When D019 MoCo₃ (space group P6₃/mmc, no. 194) (under biaxial strain of +1% in the (0001) plane) is calculated with PBEsol+DMFT, the Sommerfeld coefficient γ is 16.640 mJ/(mol K²).
We ran r2SCAN+rVV10 on KFeP (space group P4/nmm) and found that its energy above the convex hull is 0.0 meV per atom, its atomization energy per atom is 3.57 eV/atom, its DOS at EF is 0.56 per eV per atom, its unenhanced Sommerfeld coefficient γ is 3.93 mJ/(mol K²) and its mass per unit volume is 2.66 g/cc.
We ran r2SCAN on Sm₃SbO₃ (space group C2/m, no. 12) and found that its phonon entropy at 50 K is 24.5 J/(mol K), its phonon entropy at 100 K is 72.8 J/(mol K), its phonon entropy at 200 K is 151.9 J/(mol K), its phonon entropy at 298 K is 209.3 J/(mol K), its phonon entropy at 600 K is 323.4 J/(mol K) and its phonon entropy at 1000 K is 410.2 J/(mol K).
We ran r2SCAN on Hf₃O (space group P6₃22, no. 182) and found that its energy above the convex hull is 12 meV per atom, its atomization energy per atom is 6.94 eV/atom, its DOS at EF is 0.54 per eV per atom, its unenhanced Sommerfeld coefficient γ is 5.12 mJ/(mol K²), its mass per unit volume is 13.37 g/cc and its ΔEf with SOC is -1.452 eV/atom.
When KAu₄Sn₆ (space group Fddd, no. 70) is calculated with r2SCAN, the energy above the convex hull is 0.0 meV per atom, the atomization energy per atom is 3.31 eV/atom, the DOS at EF is 0.29 per eV per atom, the unenhanced Sommerfeld coefficient γ is 7.4 mJ/(mol K²), the mass per unit volume is 9.41 g/cc and the ΔEf with SOC is -0.222 eV/atom.
We ran r2SCAN+rVV10 on Ag₂MnAlTe₄ (space group I4̄, no. 82) and found that its energy above the convex hull is 51 meV per atom, its atomization energy per atom is 3.26 eV/atom, its DOS at EF is 0.39 per eV per atom, its unenhanced Sommerfeld coefficient γ is 7.28 mJ/(mol K²), its mass per unit volume is 5.53 g/cc and its ΔEf with SOC is -0.306 eV/atom.
When Sc₁₁Mg₉Ag₄ (space group Cmmm, no. 65) is calculated with r2SCAN, the energy above the convex hull is 0.0 meV per atom, the atomization energy per atom is 3.08 eV/atom, the DOS at EF is 0.84 per eV per atom, the unenhanced Sommerfeld coefficient γ is 47.8 mJ/(mol K²) and the mass per unit volume is 3.55 g/cc.
When LuCoH₃ (space group Cmcm, no. 63) is calculated with PBEsol+DMFT, the Sommerfeld coefficient γ is 4.820 mJ/(mol K²).
We ran r2SCAN on Pd3Tl2S2 (space group R-3m) and found that its energy above the convex hull is 0.0 meV per atom, its atomization energy per atom is 3.62 eV/atom, its DOS at EF is 0.49 per eV per atom, its unenhanced Sommerfeld coefficient γ is 8.05 mJ/(mol K²), its mass per unit volume is 9.30 g/cc and its ΔEf with SOC is -0.407 eV/atom.
We ran r2SCAN on Ba₄EuPd₃O₁₂ (space group C2/m, no. 12) and found that its energy above the convex hull is 0.0 meV per atom, its atomization energy per atom is 4.78 eV/atom, its DOS at EF is 0.15 per eV per atom, its unenhanced Sommerfeld coefficient γ is 7.0 mJ/(mol K²) and its mass per unit volume is 6.76 g/cc.
When Ba₂TaNbO₆ (space group Pmma, no. 51) (superlattice, 2/2 stacking) is calculated with PBEsol+DMFT, the Sommerfeld coefficient γ is 8.98 mJ/(mol K²).
We ran PBEsol+DMFT on the (0001) face of Ir₃Rh (space group P6₃/mmc, no. 194) (thickness t = 4.4 Å) and found that its Sommerfeld coefficient γ is 20.584 mJ/(mol K²).
When Pt₅HgP (space group P4/mmm, no. 123) is calculated with r2SCAN, the energy above the convex hull is 0.0 meV per atom, the atomization energy per atom is 4.86 eV/atom, the DOS at EF is 0.39 per eV per atom, the unenhanced Sommerfeld coefficient γ is 6.44 mJ/(mol K²), the mass per unit volume is 18 g/cc and the ΔEf with SOC is -0.226 eV/atom.
We ran r2SCAN on perovskite-type PrRh₃B and found that its energy above the convex hull is 0.0 meV per atom, its DOS at EF is 0.55 per eV per atom, its unenhanced Sommerfeld coefficient γ is 6.45 mJ/(mol K²), its mass per unit volume is 9.98 g/cc and its net moment of the non-4f electrons is 0.62 μB per formula unit.
When Ru₃Ir₃Co (space group R3m, no. 160) is calculated with PBEsol+DMFT, the Sommerfeld coefficient γ is 25.928 mJ/(mol K²).
We ran r2SCAN on HfZrRh (space group P4/nmm, no. 129) and found that its energy above the convex hull is 17 meV per atom, its atomization energy per atom is 6.45 eV/atom, its DOS at EF is 0.69 per eV per atom, its unenhanced Sommerfeld coefficient γ is 4.89 mJ/(mol K²), its mass per unit volume is 10.91 g/cc and its ΔEf with SOC is -0.618 eV/atom.
When Ni (space group Fm-3m) is calculated with PBEsol+DMFT, the Sommerfeld coefficient γ is 22.13 mJ/(mol K²). Measurements on it find a Sommerfeld coefficient of 7.02 mJ/(mol K²) (low temperature, low-temperature heat capacity).
When Nb₂RhZn (space group Pmmm, no. 47) is calculated with r2SCAN, the energy above the convex hull is 67 meV per atom, the atomization energy per atom is 5.25 eV/atom, the DOS at EF is 0.57 per eV per atom, the unenhanced Sommerfeld coefficient γ is 5.36 mJ/(mol K²) and the mass per unit volume is 9.38 g/cc.
When Cu2Al3 with Pb on 2 of 12 Al sites is calculated with r2SCAN (remark: it fails the test of stability), the excess volume relative to the pure elements is 3.79 %, the ΔHf is -0.0360 eV/atom and the reaction energy for formation from competing phases is 0.16 eV/atom.
When Au₂SnTe₃ (space group C2/m, no. 12) is calculated with r2SCAN+rVV10, the energy above the convex hull is 120 meV per atom, the atomization energy per atom is 3.13 eV/atom, the DOS at EF is 0.44 per eV per atom, the unenhanced Sommerfeld coefficient γ is 6.18 mJ/(mol K²), the mass per unit volume is 8.33 g/cc and the ΔEf with SOC is -0.025 eV/atom.
When Rb2IrBr5Cl (space group I4mm) is calculated with r2SCAN+rVV10, the energy above the convex hull is 3 meV per atom, the atomization energy per atom is 3.18 eV/atom, the DOS at EF is 0.61 per eV per atom, the unenhanced Sommerfeld coefficient γ is 12.87 mJ/(mol K²), the mass per unit volume is 4.98 g/cc and the ΔEf with SOC is -1.202 eV/atom.
We ran PBEsol+DMFT on CrRuFe₂P₄ (space group Pm, no. 6) and found that its Sommerfeld coefficient γ is 40.952 mJ/(mol K²).
When Mg₆NiPd₅ (space group Cmmm, no. 65) is calculated with r2SCAN, the energy above the convex hull is 17 meV per atom, the atomization energy per atom is 3.56 eV/atom, the DOS at EF is 0.33 per eV per atom, the unenhanced Sommerfeld coefficient γ is 9.4 mJ/(mol K²) and the mass per unit volume is 6.63 g/cc.
When BaMn₂Sn₂ (space group I4/mmm, no. 139) is calculated with a learned potential, harmonic, on a structure that the potential relaxed and DFT didn't, the first phononic band gap edge ratio from a machine-learned interatomic potential (upper/lower, 1 when there is no gap) is 1.1, the zero-point vibrational energy (ZPVE) from a machine-learning interatomic potential is 21.9 meV per atom and the MLIP vibrational entropy S_vib at 298 K is 209.5 J/(mol K).
We ran a learned potential, quasi-harmonic to first order, at constant pressure, on a structure that the potential relaxed and DFT didn't on BaLa2ZnO5 (space group I4/mcm) and found that its heat capacity at constant pressure at 300 K by a learned potential is 197.1 J/(mol K).
When LaNi₂Si₂ (space group I4/mmm, no. 139) is calculated with PBEsol+DMFT, the Sommerfeld coefficient γ is 8.570 mJ/(mol K²).
When Zn₇Ga₄Al (space group P3̄m1, no. 164) is calculated with r2SCAN, the energy above the convex hull is 71 meV per atom, the atomization energy per atom is 2.03 eV/atom, the DOS at EF is 0.27 per eV per atom, the unenhanced Sommerfeld coefficient γ is 7.6 mJ/(mol K²) and the mass per unit volume is 6.81 g/cc.
When La₄SnCBi (space group Cmcm, no. 63) is calculated with r2SCAN, the energy above the convex hull is 46 meV per atom, the atomization energy per atom is 4.89 eV/atom, the DOS at EF is 0.51 per eV per atom, the unenhanced Sommerfeld coefficient γ is 8.47 mJ/(mol K²), the mass per unit volume is 6.68 g/cc and the ΔEf with SOC is -0.761 eV/atom.
When Ag₂GaAl (space group C2/c, no. 15) is calculated with r2SCAN, the energy above the convex hull is 38 meV per atom, the atomization energy per atom is 3.05 eV/atom, the DOS at EF is 0.26 per eV per atom, the unenhanced Sommerfeld coefficient γ is 2.48 mJ/(mol K²) and the mass per unit volume is 7.79 g/cc.
When YCoIn₄ (space group Cmcm, no. 63) is calculated with r2SCAN, the energy above the convex hull is 72 meV per atom, the atomization energy per atom is 3.36 eV/atom, the DOS at EF is 0.36 per eV per atom, the unenhanced Sommerfeld coefficient γ is 5.16 mJ/(mol K²) and the mass per unit volume is 7.70 g/cc.
When VPdAl2 (space group P4/mmm) is calculated with PBEsol+DMFT, the Sommerfeld coefficient γ is 16.792 mJ/(mol K²).
We ran PBEsol on A15 Zr3Sn (space group Pm-3n) and found that its lowest ω_opt(Γ) (< 0 if imaginary) is 91.33 cm⁻¹, its mean linear thermal expansivity at 300 K is 9.131 ×10⁻⁶ K⁻¹, its Grüneisen parameter at 300 K is 1.587, its CP(T = 300 K) is 101.36 J/(mol K) and its entropy at 298.15 K is 155.60 J/(mol K).